Mg₃BeS₄ (Cm); PBEsol; average ε_∞ 4.474; long-wavelength index of refraction (isotropic average) 2.115
HgCdMg₂SSe₃ (Amm2); SG4 (remark: doubtful); average ε_∞ 6.636; long-wavelength index of refraction (isotropic average) 2.576
PtLi₂Cs₂O₄ (C2/m); r²SCAN+D3(BJ)-ATM (remark: doubtful); average ε_∞ 4.817; long-wavelength index of refraction (isotropic average) 2.195
27R-SiC (R3m), +1% uniaxial strain along [0001]; r²SCAN+D3(BJ); average ε_∞ 6.643; long-wavelength index of refraction (isotropic average) 2.577; linear birefringence (e-ray index minus o-ray index) 0.061 [lab value: unstrained SiC (hexagonal (synthetic moissanite), P63mc): size of the birefringence = 0.043 (single crystal, at 589 nm); unstrained SiC (phase not stated): electronic permittivity = 6.7 (table mostly at 300 K); unstrained SiC (α, P63mc): refractive index = 2.68]
zinc-blende ZnS; r²SCAN+D3(BJ)-ATM; average ε_∞ 5.432; long-wavelength index of refraction (isotropic average) 2.331; linear birefringence (e-ray index minus o-ray index) 0.000 [lab value: electronic permittivity = 5.1 (zinc blende), refractive index = 2.3 (zincblende); ZnS (wurtzite, P63mc): size of the birefringence = 0.004 (single crystal, at 1400 nm)]
ZnRb₂Cl₄ (I4/mmm), in the Rb₂CdCl₄ lattice; LDA+U; average ε_∞ 2.762; long-wavelength index of refraction (isotropic average) 1.662; linear birefringence (e-ray index minus o-ray index) -0.061
PbSrCu₂Lu₂Te₆ (Amm2); PBEsol (remark: doubtful); average ε_∞ 13.24; long-wavelength index of refraction (isotropic average) 3.639
InFrO₂ (I4̄2d), ε_[100] = -2%, uniaxial; r²SCAN+D3(BJ)-ATM; average ε_∞ 3.712; long-wavelength index of refraction (isotropic average) 1.927
InLiKCsCl₆ (P3m1); r²SCAN; average ε_∞ 2.671; long-wavelength index of refraction (isotropic average) 1.634; linear birefringence (e-ray index minus o-ray index) 0.007
Mg₄KSb₃ (R3̄m); PBEsol (remark: doubtful); average ε_∞ 9.178; long-wavelength index of refraction (isotropic average) 3.029
CdZnFr₂I₆ (P3̄m1); HLE16; average ε_∞ 3.106; long-wavelength index of refraction (isotropic average) 1.762; linear birefringence (e-ray index minus o-ray index) 0.078
SbAs3N4O4 (P1); PBEsol; average ε_∞ 4.187; long-wavelength index of refraction (isotropic average) 2.046
In₂Li₂S₃Se (C2); r²SCAN+D3(BJ)-ATM; average ε_∞ 4.806; long-wavelength index of refraction (isotropic average) 2.192
Ta₂AgLiS₆ (R3); r²SCAN (remark: doubtful); average ε_∞ 12.37; long-wavelength index of refraction (isotropic average) 3.517
Ba3CaTe4 (P4/mmm); r²SCAN+D3(BJ); average ε_∞ 5.464; long-wavelength index of refraction (isotropic average) 2.338
Ti4Ir3RhSb4 (P-43m); PBEsol (remark: doubtful); average ε_∞ 18.11; long-wavelength index of refraction (isotropic average) 4.255
WBaSe₄ (I4₁/amd), +2% equibiaxial strain in (001), other strain components zero; PBEsol (remark: doubtful); average ε_∞ 5.589; long-wavelength index of refraction (isotropic average) 2.364
VInO₄ (I4₁/a); r²SCAN+D3(BJ)-ATM; average ε_∞ 5.318; long-wavelength index of refraction (isotropic average) 2.306; linear birefringence (e-ray index minus o-ray index) -0.141
RhNaS₂ (R3̄m); PBEsol (remark: doubtful); average ε_∞ 11.54; long-wavelength index of refraction (isotropic average) 3.397
MgCu2SiS2TeSe (P1); EV93; average ε_∞ 7.254; long-wavelength index of refraction (isotropic average) 2.693